Computed values

According to DFT (r2SCAN), Th2AlSi2 (Immm) has a mean Bader basin volume (Th) of 24.3 Å³, a mean Bader basin volume (Al) of 15.6 Å³ and a mean Bader basin volume (Si) of 23.7 Å³. According to DFT (r2SCAN), LiGa₂NbO₆ (No. 15) has a field gradient Vzz (Li) of 0.048 ×10²¹ V/m², a field gradient's asymmetry (Li) of 0.39, a quadrupole coupling size (Li) of 0.046 MHz, a highest NQR line (Li) of 0.024 MHz, a field gradient Vzz (Ga) of -3.06 ×10²¹ V/m² and a field gradient's asymmetry (Ga) of 0.16. At the PBEsol+DMFT at 600 K level, BaMoO₃ (No. 194) (double counting: following, bands: pbesol, kelvin: 600) shows a magnetic ions' share of the states at the poorer edge of the gap by DMFT, taken as 0 if there is no gap or a wide band sets it of 0.00 %. According to r²SCAN+rVV10, Rb₃Bi₂Cl₉ (No. 150) has a mean Bader charge (Rb) of 0.90 e, a mean Bader charge (Bi) of 1.72 e and a mean Bader charge (Cl) of -0.68 e. According to DFT (r2SCAN), Ca2Hf3S8 (C2/m) has an energy above hull of 21 meV/atom, a cohesive energy of 5.60 eV/atom, a density of 4.63 g/cm³ and a formation energy with spin-orbit coupling of -1.987 eV/atom. According to DFT (r2SCAN), Ta3CAs (Cmcm) has a mean Bader charge (Ta) of 1.19 e, a mean Bader charge (C) of -2.06 e and a mean Bader charge (As) of -1.52 e. According to TASK, TiMoMn₄ (No. 216) has a density of states within about 0.2 eV of the Fermi level of 1.408 states/eV per atom. According to DFT (r2SCAN), BaPd₄Ge (No. 12) has a quadrupole coupling size (Ge) of 21.9 MHz and a highest NQR line (Ge) of 3.42 MHz. At the DFT (PBEsol) level, YTa2Ru3 (P4/mmm) shows a resistivity times mean free path, ρλ (in the basal plane) of 17.48 10⁻¹⁶ Ω m², a resistivity times mean free path, ρλ (along c) of 9.989 10⁻¹⁶ Ω m², a Poisson's ratio (Hill average) of 0.312, a longitudinal speed of sound in a polycrystal of 4.755 km/s, a transverse speed of sound in a polycrystal of 2.485 km/s and an elastic Debye temperature of 323.1 K. According to hybrid DFT (HSE06), an interstitial hydrogen atom in amorphous ZrO₂ (avg. over sites, E_F = 0 at the VBM, H₂ molecule reference) (remark: this method failed its lab check; a learned potential made the glass) has a formation energy (charge +1) of -3.36 eV and a formation energy (charge -1) of 4.39 eV. According to DFT (r2SCAN), La₄PdAg (No. 124) has a cohesive energy of 4.13 eV/atom and a density of 6.97 g/cm³. At the DFT (r2SCAN) level, Sc₄ZnC₂Sb (No. 187) shows a mean interband ε2 from 800 to 2500 nm of 28. At the hybrid DFT (HSE06) level, CsRbSn2F6 (Amm2) shows a lowest optical phonon at the zone centre (negative if imaginary) of 17.04 cm⁻¹. According to B1WC, In₃GaAs₃Sb (No. 160) has a calculated band gap of 0.27 eV. At the DFT (PBEsol) level, Ba₂Ge (No. 225) shows a formation energy of -0.48 eV per atom. At the r²SCAN+U+rVV10 level, nickel dibromide (NiBr₂) (No. 166) (at 300 kelvin) shows a median free path (heat carriers) of 21 nm, a median speed (heat carriers) of 2.2 km/s and a median lifetime (heat carriers) of 8.9 ps. At the r²SCAN+U level, HoCrTeO6 (P-31c) (at 600 K) shows a lattice thermal conductivity (a) of 6.1 W/(m K), a lattice thermal conductivity (b) of 6.1 W/(m K) and a lattice thermal conductivity (c) of 5.1 W/(m K). At the DFT (r2SCAN) level, a neutral Sb vacancy in Nb3Sb (Pm-3n) (Sb-rich) (remark: ends as Nb on Sb's site beside a vacancy of Nb) shows a unrelaxed formation energy of 5.71 eV and a change of net moment of 0.0 μB. According to DFT (r2SCAN), Nb2VSe4 (C2/m) has a bulk modulus of 86 GPa. According to DFT (r2SCAN), MgFeGe (No. 62) has a calculated band gap of 0.00 eV. According to DFT (r2SCAN), BaSrNiGa (R3m) (at 2 GPa) (remark: without LO-TO splitting) has a highest zone-center phonon of 208 cm⁻¹. At the HSE06 + SOC level, electrons in beta-GaO(OH) (Pmn21) shows a Seebeck coefficient at 600 K (doping 1e+18 per cm³) of -436 μV/K, a Seebeck coefficient at 600 K (doping 1e+19 per cm³) of -243 μV/K and a Seebeck coefficient at 600 K (doping 1e+20 per cm³) of -86 μV/K. At the DFT (r2SCAN) level, LiC₂O₂ (No. 12) shows an energy above hull of 294 meV/atom, a cohesive energy of 5.62 eV/atom and a density of 1.91 g/cm³. At the hybrid DFT (HSE06) level, YWB₄ (No. 55) shows a magnetic moment of 0.00 μB per atom. According to DFT (r2SCAN), La₄ZnIn (No. 123) has a formation energy of -0.29 eV per atom. At the hybrid DFT (HSE06) level, a (111̄) slab of lead orthophosphate (Pb₃(PO₄)₂) (No. 15) (O termination above PbO₃, from the bulk band edges) shows a surface electron affinity of 2.86 eV. At the mBEEF level, Sc₄Bi₃Se (No. 65) (under 3 GPa pressure) shows a calculated band gap of 0.00 eV. At the r²SCAN+rVV10 level, Rb2KGaCl6 (P-3m1) shows an energy above hull of 54 meV/atom, a cohesive energy of 3.29 eV/atom and a density of 2.55 g/cm³. According to DFT (r2SCAN), Li6S2Se (I4/mmm) (-0.75% biaxial strain in the (001) plane) has a static dielectric constant of 7.3. According to DFT (r2SCAN), Ag₂Au₈Al₃ (No. 65) has a states at the Fermi level per eV per atom of its element (Ag 4d) of 0.041, a states at the Fermi level per eV per atom of its element (Au 5d) of 0.093 and a states at the Fermi level per eV per atom of its element (Al 3p) of 0.33. At the r²SCAN+rVV10 level, a-Zr0.54Y0.46O1.64N0.086 (remark: a learned potential made the glass) shows a density of 5.25 g/cm³. At the r²SCAN+rVV10 level, C₃₀H₂₈O₄S₄ (No. 2) shows an electrons per atom (filled shells, S 3p) of 3.9 and a band centre from the valence band top (filled shells, S 3p) of -3.03 eV.